{"compound": "Bi(01-12)/WSi2N4 monolayer junction", "method": "r2SCAN+rVV10 with HSE06 band edges", "remark": "this method failed a lab check: a barrier's change between two contacts, against spectra", "ΦBn [eV]": 1.026, "ΦBp [eV]": 1.668}
{"compound": "film of HfSiS(001) [P4/nmm] on Rb2HgO2(001) [I4/mmm]", "method": "r2SCAN+rVV10 with HSE06 band edges", "remark": "this method failed a lab check: a barrier's change between two metals on one substrate", "ΦBn [eV]": 2.66, "ΦBp [eV]": 0.74}
{"compound": "Ag(111) coating on orthorhombic perovskite-structured CaSnO3(001)", "method": "r2SCAN+rVV10 with HSE06 band edges", "ΦBn [eV]": 0.863}
{"compound": "film of Ti2Se(100) [Pnnm] on CdS(11-20) [P63mc]", "method": "r2SCAN+rVV10 with HSE06 band edges", "remark": "this method failed a lab check: a barrier's change between two metals on one substrate", "ΦBn [eV]": -0.191, "ΦBp [eV]": 2.38}
{"compound": "Ir(001) coating on ZrO2(101) (tetragonal zirconia type)", "method": "r2SCAN+rVV10 with HSE06 band edges", "ΦBn [eV]": 2.35}
{"compound": "amorphous Mg0.8Sc0.2O0.94N0.1 on InAs", "method": "r2SCAN with hybrid band edges", "remark": "a learned potential made the glass; this method failed its lab check", "electron injection barrier [eV]": 2.784, "hole injection barrier [eV]": 1.686}
{"compound": "film of LiPb(11-20) [R-3m] on CaI2(0001) [P-3m1]", "method": "r2SCAN+rVV10 with HSE06 band edges", "remark": "this method failed a lab check: a barrier's change between two metals on one substrate", "ΦBn [eV]": 0.899, "ΦBp [eV]": 3.38}
{"compound": "P63/mmc V2GaC(0001) on C2/m As2Te3(100)", "method": "r2SCAN+rVV10 with HSE06 band edges", "remark": "this method failed a lab check: a barrier's change between two metals on one substrate", "ΦBn [eV]": 0.04, "ΦBp [eV]": 0.63}
{"compound": "V(110)/WSe2 monolayer junction", "method": "r2SCAN+rVV10 with HSE06 band edges", "remark": "this method failed a lab check: a barrier's change between two contacts, against spectra", "ΦBn [eV]": 0.827, "ΦBp [eV]": 0.922}
{"compound": "SrSi on Si(110), with segregated Ga", "method": "r2SCAN with HSE06 band edges", "remark": "this method failed its lab check", "ΦBn [eV]": 0.49, "ΦBp [eV]": 0.63}
{"compound": "I41/amd MoB(001) on I4/mmm Ca4As2O(001)", "method": "r2SCAN+rVV10 with HSE06 band edges", "remark": "this method failed a lab check: a barrier's change between two metals on one substrate", "ΦBn [eV]": 0.97, "ΦBp [eV]": 0.88}
{"compound": "film of Cu(110) [Fm-3m] on La2SiO5(100) [P21/c]", "method": "r2SCAN+rVV10 with HSE06 band edges", "remark": "this method failed a lab check: a barrier's change between two metals on one substrate", "ΦBn [eV]": 2.30, "ΦBp [eV]": 3.94}
{"compound": "film of TiN(100) [Fm-3m] on KI(100) [Fm-3m]", "method": "r2SCAN+rVV10 with HSE06 band edges", "remark": "this method failed a lab check: a barrier's change between two metals on one substrate", "ΦBn [eV]": 1.45, "ΦBp [eV]": 3.27}
{"compound": "Sc(0001)/WSe2 monolayer junction", "method": "r2SCAN+rVV10 with HSE06 band edges", "remark": "the sheet didn't stay whole; this method failed a lab check: a barrier's change between two contacts, against spectra", "ΦBn [eV]": 0.540, "ΦBp [eV]": 1.21}